With r²SCAN+U, we obtain for MnBa₂F₆ (#139) a mean atomic spin moment of manganese including its induced spin density of 5 μB.

Calculations on In₂AgLiSe₄ (#5) with SevenNet-0 (machine-learned potential) yield a volume of 28.0 Å^3/atom.

With r²SCAN, we obtain for WHfBaN₄ (#11) a K/G of 3.66, a longitudinal sound velocity v_L of 3.68 km/s, a sound velocity v_T (shear mode) of 1.65 km/s, an average sound speed v_avg of 1.86 km/s, a Debye temperature θ_D of 216 K and a κ_L,min of 0.59 W/(m K).

With r²SCAN+rVV10, we obtain for AgBaTeSe₃ (#11) an average QTAIM atomic volume of Ag of 20.7 Å^3, an average QTAIM atomic volume of Ba of 27.4 Å^3, an average QTAIM atomic volume of Te of 26.2 Å^3 and an average QTAIM atomic volume of Se of 31.0 Å^3.

With r²SCAN, we obtain for Fe₃Mn₂ (#15) a first-neighbor distance r(Fe–Fe) of 2.50 Å and a closest Mn–Fe contact distance of 2.56 Å.

With r²SCAN+SOC, we obtain for electron transport in α-UO₄H₂ (remark: The electrons are so heavy that they may hop rather than move in bands, which the calculation assumes) a S (600 K, doping 1e+18 cm⁻³) of -797 μV/K, a S (600 K, doping 1e+19 cm⁻³) of -598 μV/K, a S (600 K, doping 1e+20 cm⁻³) of -400 μV/K and a S (600 K, doping 1e+21 cm⁻³) of -202 μV/K.

With PET-MAD-S 1.6 (machine-learned potential), we obtain for PdNb₆W (#139) a min. optical phonon freq. at Γ (imag. as negative) of 111.3 cm-1.

Calculations on Cu4GaP10 (R3m) with r²SCAN yield an average QTAIM atomic volume of Cu of 14.0 Å^3, an average QTAIM atomic volume of Ga of 15.5 Å^3 and an average QTAIM atomic volume of P of 18.1 Å^3.

Calculations on Ru₂BaS₄O₂ (#5) (lattice parameters set to CaRu₂S₄O₂ values) with GGA-PBEsol yield a mean nearest-neighbour distance of 2.126 Å and an average nearest-neighbor distance at the 2-coordinate Ba site of 2.384 Å.

With r²SCAN+rVV10, we obtain for SnSO4 (Pnma) a tin electric field gradient (V_zz) of -16.6 ×10²¹ V/m², an EFG asymmetry (Sn) of 0.06, a sulfur electric field gradient (V_zz) of -2.17 ×10²¹ V/m², an EFG asymmetry (S) of 0.66, a magnitude of the S quadrupole coupling constant of 3.64 MHz and a highest S NQR frequency of 1.95 MHz.

With r²SCAN, we obtain for CrWNb₂ (#123) a ρλ product along the least favorable axis of 8.05 ×10⁻¹⁶ Ω m².

Calculations on the (110) surface of Fe3Pt2Ni5 (P4/mmm) (7.3 Å film) with r²SCAN yield a surface energy γ of 2.20 J/m^2.